Within r2SCAN+rVV10, trigonal RbCaBiBr6 [#149] is found to have a centroid of the occupied Br 4p PDOS (E_VBM = 0) of -1.20 eV.
cubic U3Ni3Sb4 [#220] was studied in r2SCAN, where its centroid of the occupied Sb 5s PDOS (E_VBM = 0) equals -9.62 eV, its n(Sb 5p) per atom summed over filled states equals 3.4 and its centroid of the occupied Sb 5p PDOS (E_VBM = 0) equals -3.02 eV.